Crystal	Space group	Functional	Remark	Result
TiSnPtSe6	P3m1	r²SCAN+D3(BJ)	-	unit cell volume (Z = 1) 209.2 Å³; volume per atom 23.25 Å³
GaIn2Sb3	Cmcm	PET-MAD-S 1.6 (machine-learned potential)	doubtful: it relaxed to a cell whose proportions differ from the given one's by over 8%	unit-cell volume (24 atoms) 761.6 Å³
PdTcBr6	C2/m	r²SCAN+rVV10	-	cell volume V 465.8 Å³; number of atoms in the cell 16
FrSb3F10	C2/m	r²SCAN+rVV10	-	cell volume 536.8 Å³; number of formula units Z 2
perovskite KMgF3	Pm-3m	DFT-LDA	-	unit-cell volume 59.64 Å³; number of formula units Z 1
Na2In2OSe3	C2	HSE06 hybrid DFT	-	unit-cell volume 415.7 Å³; number of atoms in the cell 16
LuOF	R-3m	r2SCAN meta-GGA	-	conventional cell volume (hexagonal axes, Z = 6) 222.8 Å³
NaSrAs	P-62m	r2SCAN meta-GGA	-	volume of the unit cell (9 atoms) 242.5 Å³; volume per atom 26.95 Å³
wurtzite InSb	P63mc	PBE+D3(BJ)	-	unit cell volume (Z = 2) 141.6 Å³
rock salt LaS	-	r2SCAN meta-GGA	-	cell volume V (8 atoms) 204.2 Å³
ThHg2	P63/mmc	DFT (PBEsol)	-	unit cell volume (6 atoms) 149.4 Å³
SrSnGeO5	C2/c	r2SCAN meta-GGA	-	unit-cell volume 433.3 Å³; number of formula units Z 4